First-principles data

herzenbergite (SnS) by HSE06 → longest Sn–neighbour distance in the first coordination sphere 2.645 angstrom